Simulation summary

| Formula | Space group | System | Functional | Remark | Result |
|---|---|---|---|---|---|
| rock salt-type LiF(110) with a CoAl(110) overlayer | - | - | r²SCAN+rVV10 | this method failed a lab check: a work of adhesion's change between two substrates | reversible work per unit area to separate the interface into two free surfaces 0.60 J m-2; adhesion work (no more than twice the surface energy of the metal) 0.60 J m-2; wetting angle θ 141 deg |
| Ge4SiS6 | Cc, #9 | - | r²SCAN + spin-orbit coupling | - | Seebeck coefficient S (undoped, DOS scattering, 900 K) -427 uV/K |
| SnPS3 | R-3, #148 | - | rev-vdW-DF2 | - | directionally averaged hole effective mass (harmonic mean) 0.706 m_e |
| Zr2MnCaO6 | R3, #146 | - | r²SCAN+U | - | highest magnetic moment on any atom 4.25 μ_B; saturation magnetisation μ_0M_s 0.00 T; magnetic energy difference ΔE = E_other − EFM (lowest-energy other order) -2 meV per magnetic atom |
| K3SeO4F | P-43m, #215 | - | PET-OMat-S (machine-learned potential) | - | longitudinal acoustic velocity (polycrystalline average) 4.113 km/s; polycrystalline shear wave velocity 2.137 km/s; elastic Debye temperature θD 263.7 K |
| BiGaO3 | Pcca | - | HSE | - | theoretical Eg 3.08 eV |
| GaSb/Al0.875Ga0.125Sb heterostructure on a (110) GaSb substrate | - | - | HSE06 + spin-orbit coupling | - | conduction band offset ΔEc (positive if lower in GaSb) 0.418 eV; valence band offset ΔEv (positive if lower in Al0.875Ga0.125Sb) 0.365 eV; theoretical bandgap of GaSb 0.593 eV; theoretical bandgap of Al0.875Ga0.125Sb 1.376 eV |
| PbSrCs2F6 | Fm-3m, #225 | - | r²SCAN | - | ΔE_hull 18 meV per atom; cohesive energy Ec 4.30 eV atom⁻¹; density ρ 5.06 g/cm^3; energy of formation including the spin-orbit interaction -3.143 eV atom⁻¹ |
| ordered ZrSe1.5Te0.5 | C2/m, #12 | uniaxial [010] strain of +1% | HSE06+D3 | - | theoretical minimum direct energy gap 0.679 eV; total energy per atom referenced to zero strain 1.288 meV per atom; uniaxial tensile stress (negative in compression) 1.003 GPa |
| ordered Cs2Sn0.5Ge0.5S3 | Cm, #8 | 119Sn Mössbauer spectroscopy | r²SCAN+rVV10 | - | Sn Mössbauer shift δ (w.r.t. CaSnO3 or SnO2) 1.29 mm/s; quadrupole splitting (QS) at the Sn site 1.32 mm/s; Vzz(Sn) 13.8 ×10²¹ V/m²; asymmetry parameter of the electric field gradient at Sn 0.98 |
| PbFCl-type ZrOS | - | - | r²SCAN | - | mean onsite force constant of the zirconium atoms 250 N/m; mean onsite force constant of the oxygen atoms 216 N/m; mean onsite force constant of the sulfur atoms 155 N/m |
| Y2SiBr2 | R-3m, #166 | - | r²SCAN+D3(BJ) | - | volume per atom 28.5 A^3/atom |
| Cs3RbPu2Br9 | C2/m | - | r²SCAN+U | - | Vzz(Rb) -4.31 ×10²¹ V/m²; asymmetry parameter of the electric field gradient at Rb 0.03; magnitude of the Rb quadrupole coupling constant 13.9 MHz; Rb NQR frequency ν_NQR (highest line) 6.95 MHz |
| Tm2SmRb3Te6 | C2/m, #12 | - | r²SCAN+rVV10 shifted to the HSE06 gap | - | index of refraction at 589 nm for light polarized perpendicular to the ab-plane 2.56; b-axis refractive index at 589 nm 2.83; real part of the refractive index for E ∥ a at 589 nm 2.83 |
| Bi8Se9 | R-3m, #166 | - | r²SCAN + spin-orbit coupling | The undoped crystal's own electrons and holes change the coefficient by 10 μV/K or more up to 10²⁰ per cm³ at 300 K, up to 10²⁰ at 600 K and up to 10²⁰ at 900 K, and the second set's often at heavier doping and lower temperature too. Those values, of which some even have their sign reversed, hang on the overlap, and on giving electrons and holes the same relaxation time. r2SCAN can close a real gap. HSE06 gives these bands no gap | Sa (undoped, 300 K) 24 uV/K; Sa (undoped, 600 K) -3 uV/K; Sa (undoped, 900 K) -31 uV/K |
| Ba4CaAg | C2/c | - | r²SCAN | - | volume per atom 53.0 A^3/atom |
| Tl2SeO4 | Pnma | - | r²SCAN | - | mean onsite force constant of the thallium atoms 30 N/m; mean onsite force constant of the selenium atoms 888 N/m; mean onsite force constant of the oxygen atoms 225 N/m |
| V2PuHgO8 | C2/m, #12 | - | r²SCAN+U | - | average QTAIM atomic volume of Hg 22.4 Å³; average QTAIM atomic volume of Pu 16.3 Å³; average QTAIM atomic volume of V 7.7 Å³; average QTAIM atomic volume of O 17.2 Å³ |
| GaCr3 | Pm-3n, #223 | - | r²SCAN | - | magnitude of the Ga quadrupole coupling constant 10.9 MHz; Ga NQR frequency ν_NQR (highest line) 5.45 MHz |
| NbRh2NaO6 | P-31m, #162 | - | r²SCAN | - | ΔEf -1.64 eV atom⁻¹ |
| Tb5Ge3C | P63/mcm, #193 | - | r²SCAN | - | volume-normalized absorption cross section of a small nanosphere in water (400–700 nm) 15 μm²/μm³; volume-normalized absorption cross section of a small nanosphere in water (700–1350 nm) 6.4 μm²/μm³ |
| Ba2NH | R-3m | Sr on Ba's site | r²SCAN with HSE06 band edges | - | E_ZPL (electron capture, initial charge +4) 1.43 eV; structural relaxation energy after a defect of charge +4 captures an electron 1.08 eV |
| 2H-WS2 | P63/mmc, #194 | 300 K | r²SCAN+rVV10 | - | median vg of heat-carrying phonons along the κ_max direction 2.5 km/s; median lifetime of phonons carrying heat along the best-conducting direction 64 ps |
| AlGaBAs2P | C2, #5 | - | vdW-DF2 | - | directionally averaged hole effective mass (harmonic mean) 0.226 m_e |